Calculated properties

When NbVO5 (P4/n) is calculated with DFT-r2SCAN, the crystal density is 4.03 g/cm³, the energy above the convex hull of competing phases is 7 meV atom⁻¹ and the cohesive energy is 6.33 eV/atom.
We ran DFT-r2SCAN on W2B4H (P3m1, no. 156) (non-spin-polarized) and found that its crystal density is 11.50 g/cm³, its cohesive energy is 6.37 eV/atom and its N(E_F) is 0.203 per eV per atom.
When the sodium ruthenium tantalum oxide Na2RuTaO6 (P21/c, no. 14) is calculated with DFT-r2SCAN, the crystal density is 6.26 g/cm³, the energy above the convex hull of competing phases is 17 meV atom⁻¹ and the cohesive energy is 5.48 eV/atom.
We ran r2SCAN+rVV10 on BaPdBiH (P3m1) and found that its crystal density is 7.86 g/cm³, its cohesive energy is 3.52 eV/atom and its N(E_F) is 0.437 per eV per atom.